crystal; symmetry; functional; unit cell volume [Å³]; number of atoms in the cell; volume per atom [Å³]
MnCoSi₂; P4/mmm, tetragonal; hybrid DFT (HSE06); 40.66; 4; 10.17